DFT results

crystal  space group  functional  result
AgAuSn₆  R3̄, No. 148  r2SCAN  average Bader volume per Ag atom 22.5 Å^3; average Bader volume per Au atom 25.9 Å^3; average Bader volume per Sn atom 25.9 Å^3
La₆Co₂Ga  Immm, No. 71  r2SCAN  average Bader volume per La atom 28.7 Å^3; average Bader volume per Co atom 22.7 Å^3; average Bader volume per Ga atom 33.8 Å^3
PtGa₈O₈  Fm3̄m, No. 225  r2SCAN  average Bader volume per Pt atom 25.1 Å^3; average Bader volume per Ga atom 10.5 Å^3; average Bader volume per O atom 12.3 Å^3
MgNbFe4  F-43m  r2SCAN  average Bader volume per Mg atom 5.3 Å^3; average Bader volume per Nb atom 16.7 Å^3; average Bader volume per Fe atom 14.7 Å^3
YMgPt₂Ge₂  P3̄m1, No. 164  r2SCAN  average Bader volume per Y atom 15.3 Å^3; average Bader volume per Mg atom 5.4 Å^3; average Bader volume per Pt atom 26.1 Å^3; average Bader volume per Ge atom 18.2 Å^3
C₁₁H₁₁ClN₂O₃  P1̄, No. 2  r2SCAN+rVV10  average Bader volume per C atom 8.9 Å^3; average Bader volume per H atom 6.0 Å^3; average Bader volume per O atom 13.4 Å^3; average Bader volume per N atom 14.8 Å^3; average Bader volume per Cl atom 29.8 Å^3
Pd12Au3Sb  P4/mmm  r2SCAN  average Bader volume per Pd atom 15.2 Å^3; average Bader volume per Au atom 17.4 Å^3; average Bader volume per Sb atom 16.4 Å^3
Na₃ThF₇  Cm, No. 8  r2SCAN  average Bader volume per Na atom 8.7 Å^3; average Bader volume per Th atom 17.9 Å^3; average Bader volume per F atom 17.1 Å^3
Cu2Au3Zn  Cmmm  r2SCAN  average Bader volume per Cu atom 11.0 Å^3; average Bader volume per Au atom 18.7 Å^3; average Bader volume per Zn atom 10.9 Å^3
Sr₂Pd₂Ga₃  C2/m, No. 12  r2SCAN  average Bader volume per Sr atom 20.4 Å^3; average Bader volume per Pd atom 24.3 Å^3; average Bader volume per Ga atom 21.7 Å^3
Rh₃Al₄  R3̄m, No. 166  r2SCAN  average Bader volume per Rh atom 25.5 Å^3; average Bader volume per Al atom 6.5 Å^3
YZnGa₂Al  I4̄m2, No. 119  r2SCAN  average Bader volume per Y atom 16.9 Å^3; average Bader volume per Zn atom 16.9 Å^3; average Bader volume per Ga atom 23.6 Å^3; average Bader volume per Al atom 10.8 Å^3